First-principles data

Task: estimate the DFT-r2SCAN result for ZnW₂O₅ in P3m1, no. 156.
Answer: unit cell volume (64 atoms) 709.8 Å³ and volume per atom 11.09 Å³

Task: estimate the DFT-PBEsol result for Y₄Ir₂Pd in R-3m, no. 166.
Answer: unit cell volume (hexagonal axes, 21 atoms) 465.2 Å³ and volume per atom 22.15 Å³